Formula	Symmetry	Method	Electronic density of states at the Fermi level N(E_F) [per eV per atom]
Ra4AsBr4	C2/m, No. 12	r2SCAN+rVV10	0.42
ScZr2ZnO	P4/mmm, No. 123	r²SCAN	0.59
NbSn5	Pmma, No. 51	r²SCAN	0.45
Zr2RuCu	P4/mmm	r²SCAN	0.73
MnPd9Zn2	P4/mmm, No. 123	r²SCAN	0.95
Mg6RhAg5	Immm, No. 71	r²SCAN	0.31
NiRuRh2	Pmmm, No. 47	r²SCAN	1.05
ScCu2Si	Cmcm, No. 63	r²SCAN	0.39
RhCu5Au6	Immm	r²SCAN	0.39
LaPd3Sn2	C2/m	r²SCAN	0.49
CaMg4Sn5	P4/mmm, No. 123	r²SCAN	0.45
Mg3Pd2Ga4	C2/m, No. 12	r²SCAN	0.24
Hf2Cr4Si5	Ibam, No. 72	r²SCAN	0.46
Hf2PN	P63/mmc, No. 194	r²SCAN	0.12